We ran r2SCAN+rVV10 on Br$_{8}$H$_{2}$KOs [P$\bar{1}$, no. 2] and found that its formation energy is -0.5 eV atom⁻¹.
We ran DFT (r2SCAN) on C$_{2}$CuSSc$_{4}$ [P$\bar{6}$m2, no. 187] and found that its optical dielectric constant (real part, 633 nm) is 14 and its imaginary permittivity ε″ at 633 nm is 14.
When Mg$_{6}$SiSn$_{2}$ [Immm, no. 71] (at 600 K) is calculated with DFT (r2SCAN), the size of cubic forces relative to harmonic forces in per cent for classical thermal motion is 29, the percentage share of four-phonon interactions in the scattering of heat-conducting phonons is 9 and the off-diagonal contribution to lattice thermal conductivity in percent is 10.
We ran r2SCAN+rVV10 on Cl$_{6}$KTeTl [P$\bar{3}$1c, no. 163] and found that its EFG V$_{zz}$ (K) is 1.14 ×10²¹ V/m², its EFG asymmetry parameter η at the K site is 0.00, its magnitude of the K quadrupole coupling constant is 1.66 MHz, its highest zero-field quadrupole resonance frequency of the K nuclei is 0.832 MHz, its EFG V$_{zz}$ (Tl) is 4.86 ×10²¹ V/m² and its EFG asymmetry parameter η at the Tl site is 0.00.
We ran hybrid DFT (HSE06) on AgO$_{10}$P$_{2}$V$_{2}$ [P2$_{1}$/c, no. 14] and found that its maximum absolute local magnetic moment on V (atomic-sphere integration) is 0.72 μ_B and its maximum absolute local magnetic moment on O (atomic-sphere integration) is 0.11 μ_B.
We ran DFT (r2SCAN) on MoN$_{4}$Zr$_{4}$ (1 0 0) [I4/m, no. 87] and found that its E$_{surf}$ is 2.2 J/m^2.
We ran r2SCAN+rVV10 on ordered Ba$_{0.5}$Ca$_{0.5}$RhGe [P4mm, no. 99] and found that its L* is 74, its colour parameter a* is 1, its b* (CIELAB color) is 13 and its chroma in the CIE L*a*b* colour space is 13.
When Cu$_{2}$MnTe$_{2}$ [F$\bar{4}$3m, no. 216] is calculated with DFT (r2SCAN), the AFM ordering temperature (T$_{N}$) is 13 K, the mean-field critical temperature is 57 K and the T$_{CW}$ is -225 K.
We ran LDA (VWN) on HfNiC [P-62m] (remark: doubtful: the average over energy may be far from the value at the Fermi level itself, and can even change the other way) and found that its near-Fermi-level density of states (DOS, window half-width ≈ 0.2 eV) is 0.298 states/eV per atom.
When Mn2ZrNbO8 [Cmmm] is calculated with r2SCAN+U, the Mn 3d projected DOS at the Fermi level (states/eV per Mn atom) is 0.43, the Zr 4d projected DOS at the Fermi level (states/eV per Zr atom) is 0.056, the Nb 4d projected DOS at the Fermi level (states/eV per Nb atom) is 0.098 and the O 2p projected DOS at the Fermi level (states/eV per O atom) is 0.085.
We ran DFT-PBEsol on Co2ZnGe2 [P-3m1] and found that its bulk modulus K is 157 GPa.
When BiMo$_{2}$O$_{7}$ [P2$_{1}$, no. 4] is calculated with r2SCAN+rVV10, the net spin moment is 0.0 μB/atom.
When Al$_{3}$Co$_{2}$Mn [P4/mmm, no. 123] is calculated with DFT (r2SCAN), the largest phonon frequency in the Brillouin zone is 418 1/cm, the centroid of the phonon DOS is 269 1/cm, the Debye temperature from the first moment of the phonon density of states is 516 K, the width of the largest phonon bandgap is 27 1/cm, the zero-point vibrational energy (ZPVE) is 50.0 meV atom⁻¹ and the mass-specific isochoric heat capacity at 298 K is 0.509 J g⁻¹ K⁻¹.
When monoclinic AlF$_{6}$Li$_{3}$ is calculated with DFT (r2SCAN), the 3p orbital population per Al atom (occupied states) is 0.5, the Al 3p-band center vs. VBM (occupied states) is -2.98 eV, the 2p orbital population per F atom (occupied states) is 5.8 and the F 2p-band center vs. VBM (occupied states) is -1.62 eV.
When orthorhombic AgInS$_{2}$ (1 1 0) is calculated with r2SCAN+rVV10 (remark: may be polar), the E$_{surf}$ is 0.6 J/m^2.
We ran DFT (r2SCAN) on BaN$_{2}$Ti [P4/nmm, no. 129] and found that its vib. free energy (50 K) is 60 meV atom⁻¹, its vib. free energy (100 K) is 58 meV atom⁻¹, its vib. free energy (200 K) is 46 meV atom⁻¹, its vib. free energy (298 K) is 27 meV atom⁻¹, its vib. free energy (600 K) is -70 meV atom⁻¹ and its vib. free energy (1000 K) is -255 meV atom⁻¹.
We ran DFT (r2SCAN) on ordered Cs$_{0.25}$Rb$_{0.75}$HSe [P1, no. 1] and found that its volume per atom is 31 Å3/atom.
When CaMg$_{6}$Pr [P$\bar{6}$m2, no. 187] is calculated with DFT-PBEsol, the net spin moment is 0.3 μB/atom.
We ran HSE06 + spin-orbit coupling on conduction electrons in AlNO$_{2}$Zn$_{2}$ [Cmc2$_{1}$, no. 36] and found that its Seebeck coefficient α for a doping density of 1e+18/cm³ at room temperature is -335 μV K⁻¹, its Seebeck coefficient α for a doping density of 1e+19/cm³ at room temperature is -153 μV K⁻¹ and its Seebeck coefficient α for a doping density of 1e+20/cm³ at room temperature is -42 μV K⁻¹.
We ran DFT (r2SCAN) on Al$_{6}$CrLi [P4/mmm, no. 123] and found that its ρλ along the worst axis is 24.9 ×10⁻¹⁶ Ω m².
When B$_{6}$Rh$_{9}$Y$_{2}$ [P6/mmm, no. 191] is calculated with DFT (r2SCAN), the g(E$_{F}$) is 0.18 per eV per atom.
When Mg$_{\mathrm{In}}$ in GaInO$_{3}$ II is calculated with r2SCAN with HSE06 band edges, the (0/1-) level relative to the valence band maximum is 0.94 eV and the (0/1-) level's depth below the conduction band minimum is 2.33 eV.
We ran r2SCAN+rVV10 on LiS$_{4}$SbTl$_{2}$ [I$\bar{4}$, no. 82] and found that its average atomic basin volume of lithium from Bader analysis is 3.7 Å^3, its average atomic basin volume of thallium from Bader analysis is 31.4 Å^3, its average atomic basin volume of antimony from Bader analysis is 18.4 Å^3 and its average atomic basin volume of sulfur from Bader analysis is 31.6 Å^3.
When Sc3MoRu4 [R-3m] is calculated with DFT (r2SCAN), the elastic shear modulus is 91.1 GPa, the Young's modulus (Y) is 235 GPa, the Poisson's ratio is 0.29, the volumetric mass density is 8.32 g/cm^3, the B is 185 GPa and the A^U is 0.26.
We ran r2SCAN + spin-orbit coupling on Pb$_{2}$Pd$_{3}$S$_{2}$ [R$\bar{3}$m, no. 166] (remark: The undoped crystal's own electrons and holes change the coefficient by 10 μV/K or more up to 10²¹ per cm³ at 300 K, up to 10²¹ at 600 K and up to 10²¹ at 900 K, and the second set's often at heavier doping and lower temperature too. Those values, of which some even have their sign reversed, hang on the overlap, and on giving electrons and holes the same relaxation time. r2SCAN can close a real gap) and found that its electrical conductivity per relaxation time σ/τ of the undoped material at room temperature is 61 ×10¹⁸ per Ω m s, its electrical conductivity per relaxation time σ/τ of the undoped material at 600 K is 77 ×10¹⁸ per Ω m s and its electrical conductivity per relaxation time σ/τ of the undoped material at 900 K is 93 ×10¹⁸ per Ω m s.
We ran r2SCAN+rVV10 on TiN(100) (Fm$\bar{3}$m)/AlP(110) (F$\bar{4}$3m) (remark: this method failed a lab check: work of separation) and found that its work of separation W$_{sep}$ is 0.74 J/m^2.
We ran DFT (r2SCAN) on HfTi3Ga4 [Pmma] and found that its EFG V$_{zz}$ (Hf) is 9.44 ×10²¹ V/m², its EFG asymmetry parameter η at the Hf site is 0.68, its magnitude of the Hf quadrupole coupling constant is 769 MHz and its highest zero-field quadrupole resonance frequency of the Hf nuclei is 157 MHz.
When Hf$_{2}$RuTi [P4/mmm, no. 123] is calculated with DFT (r2SCAN), the elastic shear modulus is 66.9 GPa, the Young's modulus (Y) is 173 GPa, the Poisson's ratio is 0.29, the volumetric mass density is 11.4 g/cm^3, the B is 135 GPa and the A^U is 0.36.
When AlCrCu$_{2}$O$_{4}$ [P$\bar{3}$m1, no. 164] is calculated with r2SCAN+U, the ⟨q$_{Bader}$⟩(Cu) is 0.58 e, the ⟨q$_{Bader}$⟩(Al) is 2.58 e, the ⟨q$_{Bader}$⟩(Cr) is 1.84 e and the ⟨q$_{Bader}$⟩(O) is -1.40 e.
We ran DFT (r2SCAN) on MgTi3Co4 [R-3m] and found that its stiffness coefficient c$_{11}$ is 271 GPa, its stiffness coefficient c$_{12}$ is 85.1 GPa, its stiffness coefficient c$_{13}$ is 82.1 GPa, its stiffness coefficient c$_{33}$ is 265 GPa, its stiffness coefficient c$_{44}$ is 88.9 GPa and its stiffness coefficient c$_{14}$ is -3.0 GPa.
When Pd14AlSn [P4/mmm] is calculated with DFT (r2SCAN), the formation energy is -0.3 eV atom⁻¹.
When AcBrFI [R3m, no. 160] is calculated with r2SCAN+rVV10, the EFG V$_{zz}$ (Ac) is 28.7 ×10²¹ V/m², the EFG asymmetry parameter η at the Ac site is 0.00, the EFG V$_{zz}$ (I) is 6.26 ×10²¹ V/m², the EFG asymmetry parameter η at the I site is 0.00, the magnitude of the I quadrupole coupling constant is 104 MHz and the highest zero-field quadrupole resonance frequency of the I nuclei is 31.2 MHz.